Computed values

| compound | space group | theory | result |
|---|---|---|---|
| wurtzite CdTe | - | bond-order (force field) | unit cell volume (4 atoms) 136.3 Å³; volume per atom 34.08 Å³ |
| Zr3Pd4Si4 | Immm | PBEsol | conventional cell volume 348.6 Å³; number of formula units Z 2 |
| TiRuGe | Ima2 | PBEsol | volume of the conventional unit cell 524.9 Å³; number of formula units Z 12 |
| Ca2ZnNiRu | Cm | r2SCAN+rVV10 | cell volume (Z = 2) 195.5 Å³ |
| V2TaTiC4 | P2/c | PET-OMAD-S (machine-learned potential) | unit cell volume (16 atoms) 153.3 Å³ |
| Mo2RhNi | P4/mmm | PBEsol | unit cell volume 54.12 Å³; number of formula units Z 1 |
| AuAg2Sn | C2/m | SOGGA | unit cell volume 143.4 Å³; number of atoms in the cell 8; volume per atom 17.92 Å³ |
| hexagonal WSi2 | - | PET-MAD-S 1.6+D3(BJ) (machine-learned potential) | unit cell volume (9 atoms) 117.5 Å³ |
| LaMnOTe2 | C2/m | r2SCAN | unit cell volume 467.9 Å³; number of formula units Z 4 |
| YCl3 | Pmmn | HSE06 | unit-cell volume 255.5 Å³; number of atoms in the cell 8; volume per atom 31.93 Å³ |
| BaPdO3 | C2/m | MACE-MPA-0 (machine-learned potential) | cell volume V (Z = 4) 312.9 Å³ |
| BaLaTe2F | P4/nmm | PBEsol | cell volume V 319.6 Å³; number of atoms in the cell 10 |
| CrCu4 | I4/m | PBEsol | volume of the unit cell 118.0 Å³; number of formula units Z 2; volume per atom 11.80 Å³ |
| Sr2AlNbO6 | I4/m | MACE-MPA-0 (machine-learned potential) | unit cell volume 244.0 Å³; number of formula units Z 2 |
| Sn3GeO8 | I-42m | MACE-MPA-0+D3(BJ) (machine-learned potential) | unit cell volume 264.0 Å³; number of formula units Z 2 |
| Hf2ZrRuN4 | P-6m2 | TM | cell volume 90.41 Å³; number of formula units Z 1 |
| MoW2Se9 | Cmmm | PBEsol | unit cell volume (24 atoms) 761.5 Å³ |
| Al2NP | R3m | LDA | volume of the conventional unit cell (hexagonal axes, 12 atoms) 175.1 Å³ |
| CaLuAgTe3 | R3m | r2SCAN | volume of the conventional unit cell (hexagonal axes) 568.1 Å³; number of atoms in the cell 18 |
| Li7TaO6 | R3 | r2SCAN | unit cell volume (hexagonal axes, Z = 3) 383.9 Å³ |
| Cs2IBr | R-3m | r2SCAN | volume of the conventional unit cell (hexagonal axes, 12 atoms) 644.9 Å³ |
| LaSc(BO3)2 | P21 | r2SCAN | cell volume V (20 atoms) 221.2 Å³ |
| Zr3Ge2AsSeS2 | P4/nmm | r2SCAN | volume of the conventional unit cell (18 atoms) 333.0 Å³; volume per atom 18.50 Å³ |
| KNi2Te2 | I4/mmm | PBEsol | conventional cell volume 229.5 Å³; number of formula units Z 2 |